Simulation summary

MgLaPt (space group P4/nmm, No. 129)
functional: PBEsol
unit-cell volume (Z = 2): 137.4 Å³

BaInGeH (space group P3m1)
functional: PBEsol
unit cell volume: 91.23 Å³
number of atoms in the cell: 4

CoPd<sub>4</sub>In<sub>3</sub> (space group P2/m, No. 10)
functional: r2SCAN
unit cell volume (8 atoms): 131.9 Å³
volume per atom: 16.48 Å³

B1 cadmium telluride
functional: PBE+D3
cell volume V: 220.0 Å³
number of formula units Z: 4

BaSrBi<sub>2</sub>B<sub>2</sub>S<sub>8</sub> (space group Cm, No. 8)
functional: LDA
unit cell volume: 622.8 Å³
number of atoms in the cell: 28
volume per atom: 22.24 Å³

Li2CaSrH6 (space group P4/mmm)
functional: PBEsol
conventional cell volume: 98.77 Å³
number of atoms in the cell: 10

HfSiO (space group P4/nmm, No. 129)
functional: PBEsol
unit cell volume (Z = 2): 76.42 Å³
volume per atom: 12.74 Å³

Ta<sub>2</sub>Te (space group C2/m, No. 12)
functional: r2SCAN
volume of the unit cell (Z = 8): 494.6 Å³

Cu<sub>2</sub>O(AsO<sub>4</sub>) (space group Pnnm, No. 58)
functional: r2SCAN
cell volume V (32 atoms): 408.3 Å³
volume per atom: 12.76 Å³

NaMo<sub>3</sub>S<sub>3</sub> (space group P6<sub>3</sub>/m, No. 176)
functional: r2SCAN
unit cell volume (14 atoms): 272.6 Å³

SrPd<sub>2</sub>In (space group P6<sub>3</sub>/mmc, No. 194)
functional: LDA
unit cell volume: 174.0 Å³
number of formula units Z: 2

Mo<sub>3</sub>VS<sub>8</sub> (space group P-6m2, No. 187)
functional: PBE+D3(BJ)
conventional cell volume (12 atoms): 204.8 Å³

CuCd<sub>2</sub>InSe<sub>4</sub> (space group Cm, No. 8)
functional: r²SCAN+rVV10
unit cell volume (16 atoms): 419.7 Å³
volume per atom: 26.23 Å³

Lu<sub>2</sub>B<sub>2</sub>N (space group R-3m, No. 166)
functional: r2SCAN
cell volume (hexagonal axes, 15 atoms): 179.4 Å³

Hf<sub>2</sub>VSi<sub>2</sub> (space group P4/mbm, No. 127)
functional: PBEsol
conventional cell volume: 161.0 Å³
number of formula units Z: 2

CsRbPt (space group Pnma, No. 62)
functional: PBE
cell volume V: 480.5 Å³
number of atoms in the cell: 12

Cs5HBr4 (space group C2/m)
functional: r2SCAN
conventional cell volume: 919.5 Å³
number of formula units Z: 2

BaCaAl<sub>7</sub>Ga (space group P2, No. 3)
functional: MACE-MPA-0 (machine-learned potential)
unit cell volume: 224.2 Å³
number of formula units Z: 1

GaAl<sub>3</sub>N<sub>4</sub> (space group Cm, No. 8)
functional: r2SCAN
volume of the unit cell (16 atoms): 170.4 Å³

PtInSi (space group P4/nmm)
functional: SevenNet-l3i5 (machine-learned potential)
volume of the conventional unit cell (6 atoms): 115.6 Å³

Li<sub>8</sub>Zn<sub>4</sub>Al<sub>2</sub>VSbS<sub>16</sub> (space group P2, No. 3)
functional: r²SCAN+rVV10
cell volume V (32 atoms): 644.2 Å³
volume per atom: 20.13 Å³

LaLuSe<sub>2</sub>F<sub>2</sub> (space group Amm2, No. 38)
functional: SOGGA
conventional cell volume: 275.9 Å³
number of atoms in the cell: 12

Fe<sub>5</sub>SiB<sub>2</sub> (space group I4/mcm, No. 140)
functional: r2SCAN
unit-cell volume: 314.9 Å³
number of atoms in the cell: 32
volume per atom: 9.840 Å³

CsCo<sub>2</sub>As<sub>2</sub> (space group I4/mmm, No. 139)
functional: r²SCAN+rVV10
unit cell volume: 210.0 Å³
number of formula units Z: 2